Simulation summary

crystal & symmetry & functional & net magnetization [μ_B/atom] \\
\hline
YGa3S6 & R-3 & r²SCAN & 0.00 \\